Simulation summary

Compound  Space group  Functional  States at the Fermi level per eV per atom of its element (Y 4d)  States at the Fermi level per eV per atom of its element (Co 3d)  States at the Fermi level per eV per atom of its element (In 5s)  States at the Fermi level per eV per atom of its element (In 5p)
Co5InY5  Cmcm, #63  r2SCAN  0.44  0.49  0.021  0.47